Calculated properties

Within r2SCAN+U, MgCdMnF6 [P-31c] is found to have a dNN(Mg–F) of 1.99 Å, a dNN(Mn–F) of 2.15 Å and a dNN(Cd–F) of 2.23 Å. orthorhombic Ra₂B₅O₉I [Pnn2, No. 34] was studied in r2SCAN, where its dNN(B–O) equals 1.36 Å, its dNN(Ra–O) equals 2.69 Å, its dNN(O–I) equals 3.18 Å and its dNN(Ra–I) equals 3.36 Å.